{"compound": "BaCuSbSe₃", "space_group": "Cc", "method": "HSE06 hybrid DFT", "magnetic moment [μB per formula unit]": 0.00}
{"compound": "K₂O₄Ti", "space_group": "Pbcn", "method": "HSE06 hybrid DFT", "net moment per formula unit [μB]": 0.00}
{"compound": "Sn2MoO7", "space_group": "Ibam", "method": "r²SCAN+rVV10", "magnetic moment [μB per formula unit]": 0.00}
{"compound": "B₆Nd", "space_group": "Pm-3m", "method": "r2SCAN meta-GGA", "remark": "4f moments left out", "total magnetic moment per formula unit [μB]": 0.00}
{"compound": "Zr3PtB3", "space_group": "P2/m", "method": "r2SCAN meta-GGA", "net moment per formula unit [μB]": 0.00}
{"compound": "Cs₂NaNbSe₄", "space_group": "Fddd", "method": "r²SCAN+rVV10", "magnetic moment [μB per formula unit]": 0.00}
{"compound": "ZrTi4Be5", "space_group": "P4/mmm", "method": "r2SCAN meta-GGA", "magnetic moment [μB/formula unit]": 0.00}
{"compound": "LaY2In3O9", "space_group": "Pnma", "method": "HSE06 hybrid DFT", "net moment per formula unit [μB]": 0.00}